First-principles data

| crystal | symmetry | case | method | remark | result | expt. |
|---|---|---|---|---|---|---|
| Sr2ZnRhO6 | R-3 | - | r2SCAN | - | electron density of states mass 2.2 m_e; effective density of conduction states at 300 K 8e+19 per cm³; distance to the next conduction band of its spin 0.27 eV; hole mass 2.3 m_e; hole density of states mass 3.2 m_e; effective density of valence states at 300 K 1.4e+20 per cm³ | - |
| LaHfIr2Zn | I-4m2 | - | r2SCAN | - | absorption of a small sphere in water (400 to 700 nm) 13 μm²/μm³; absorption of a small sphere in water (700 to 1350 nm) 5.8 μm²/μm³ | - |
| MgLa3Ru | Pm-3m | - | MACE-MPA-0 (machine-learned potential) | - | lowest optical phonon at the zone centre (negative if imaginary) 43.98 cm⁻¹ | - |
| barium monoferrite (BaFe2S4) | I4/m | (100) surface, ending in S over S and BaFe2 | r2SCAN | - | surface energy 0.24 J/m2 | - |
| SrLaNiO4 | Cmcm | - | r2SCAN+U | - | mean on site force constant (Sr) 132 N/m; mean on site force constant (La) 161 N/m; mean on site force constant (Ni) 357 N/m; mean on site force constant (O) 120 N/m | - |
| Fm-3m Ag(100) on P42/nmc ZrO2(001) | - | - | r2SCAN+rVV10 | - | shortest distance across 2.30 Å; interface dipole 0.119 eV | - |
| Ir(111) on TiO2(101) (rutile structure) | - | - | r2SCAN+rVV10 | this method failed a lab check: a work of adhesion's change between two substrates | work of separation 1.40 J/m²; work of adhesion (at most twice the metal's surface energy) 1.40 J/m²; contact angle 121 degrees | - |
| Pa2Os2In | P4/mbm | Mössbauer signal from 189Os nuclei | r2SCAN | - | isomer shift against a source of ¹⁸⁹Ir (Os) -2.07 mm/s | - |
| C15H9F5N2O | P-1 | - | HSE06 | - | calculated least direct gap 2.94 eV; calculated band gap with spin-orbit coupling 2.86 eV | - |
| Y3Au2Cd3 | P-62m | - | r2SCAN | - | reflectance (450 nm) 52 %; reflectance (550 nm) 54 %; reflectance (633 nm) 64 %; reflectance (650 nm) 66 % | - |
| NiGe4 | I4/mmm | - | r2SCAN | - | density 6.58 g/cm³; energy above competing phases 245 meV/atom; cohesive energy 3.89 eV/atom; states at Fermi level 0.26 per eV per atom | - |
| TiSn6F16 | C2/c | - | r2SCAN+rVV10 | - | elastic constant (C44) 17.4 GPa; elastic constant (C55) 23.0 GPa; elastic constant (C66) 6.6 GPa; elastic constant (C15) -3.0 GPa; elastic constant (C25) 2.8 GPa; elastic constant (C35) 2.8 GPa | - |
| IrPdB | Fdd2 | - | r2SCAN | - | rms displacement at 298 K (B, a) 0.078 Å; rms displacement at 298 K (B, b) 0.085 Å; rms displacement at 298 K (B, c) 0.089 Å | - |
| amorphous 58.3In2O3·26.9Ga2O3·14.8SnO2 | - | - | r2SCAN | a learned potential made the glass | static dielectric constant 14.239 | - |
| C7H8FNO2S | P21/c | - | HSE06 | - | calculated band gap 4.84 eV | - |
| CoSn3Te | P21 | - | r2SCAN+rVV10 | - | net spin moment (with spin-orbit coupling) 0.11 μB per formula unit | - |
| cadmium telluride (CdTe) | Pnma | - | r2SCAN+rVV10 | - | energy above hull 79 meV/atom; cohesive energy 2.35 eV/atom; density 6.04 g/cm³; formation energy with spin-orbit coupling -0.430 eV/atom | CdTe (F-43m): cohesive energy = 99 kcal/mol; CdTe (zinc blende, F-43m): density = 5.8 g/cm³; CdTe (zincblende, F-43m): formation enthalpy = -22.1 kcal/mol |
| MnRh4Ir | Cmmm | - | r2SCAN + SOC | - | orbital moments (spins along a, Mn) 0.039 μB; orbital moments (spins along b, Mn) 0.053 μB | - |
| VMo | Fd-3m | (221) slab | r2SCAN | - | work function 4.19 eV | - |
| Tl3Tm3US8 | R-3m | - | r2SCAN+rVV10 shifted to the HSE06 gap | - | refractive index at 589 nm (across c) 2.73; refractive index at 589 nm (along c) 2.51 | - |
| Cs4N2Br3 | C2/c | - | r2SCAN+rVV10 | - | site moments (N) 0.14 μB | - |
| BaSbO2Cl | Cmcm | - | r2SCAN | - | electrons per atom (filled shells, Ba 5p) 5.9; band centre from the valence band top (filled shells, Ba 5p) -11.48 eV; electrons per atom (filled shells, Sb 5s) 1.5; band centre from the valence band top (filled shells, Sb 5s) -6.48 eV; electrons per atom (filled shells, Sb 5p) 1.6; band centre from the valence band top (filled shells, Sb 5p) -3.47 eV | - |
| NbSnS3Se | P3m1 | - | r2SCAN+D3(BJ) | - | density of states within about 0.4 eV of the Fermi level 0.333 states/eV per atom | - |
| KBaMnBr5 | C2/c | - | r2SCAN+U+rVV10 | - | electrons per atom (filled shells, Br 4p) 5.7; band centre from the valence band top (filled shells, Br 4p) -1.18 eV | - |
| Pbcn FeAl3Si2(001) deposited on I-4 ZnAl2Te4(100) | - | - | r2SCAN+rVV10 | this method failed a lab check: work of separation | work of separation 1.10 J/m² | - |
| La2Pt4AgAl3 | P-4m2 | - | r2SCAN | - | interband ε2 (0.5 eV) 90; interband ε2 (0.75 eV) 56; interband ε2 (1 eV) 35; interband ε2 (1.25 eV) 25; interband ε2 (1.5 eV) 17; interband ε2 (2 eV) 13 | - |
| NaMgGa(SO4)3 | R3c | - | r2SCAN | - | mean electron mass 0.53 m_e | - |
| triclinic niobium trisulfide | - | - | r2SCAN+D4 | - | barrier to sliding 1.82 meV/Å²; barrier to sliding, at the harder gap if there are two 1.82 meV/Å² | - |
| CsY(BH4)4 | I41/a | - | r2SCAN shifted to the HSE06 gap | - | onset of direct absorption at 1 per μm 7.42 eV; calculated onset above band gap 0.02 eV; onset of direct absorption at 10 per μm 7.53 eV; direct absorption at 589 nm 0.00 per μm; efficiency of an ideal solar cell 0.5 μm thick by direct absorption 0.0 % | - |
| La12Ni6Ga | Im-3 | (321) slab, without spin polarization | r2SCAN | - | surface energy 0.87 J/m2 | - |
| Be2Sn2As3P | C2 | - | r2SCAN | - | density 4.91 g/cm³; energy above competing phases 3 meV/atom; cohesive energy 3.52 eV/atom | - |
| brannerite-type copper metavanadate | C2/m | O 1s photoelectron line | HSE06 | - | binding energy from the valence band top 526.56 eV | - |